DFT results

hexagonal Li5Pt (P-62m, No. 189) was studied in PBEsol, where its volume equals 14.9 Å³ per atom.
Within r2SCAN, tetragonal CsKU2O7 (P4/mmm, No. 123) is found to have a volume of 18.0 Å³ per atom.
monoclinic MgIn4Se7 (C2, No. 5) was studied in HSEsol, where its volume equals 28.1 Å³ per atom.
tetragonal Ru3ZnGe2 (P4/mmm, No. 123) was studied in HSE06, where its volume equals 13.4 Å³ per atom.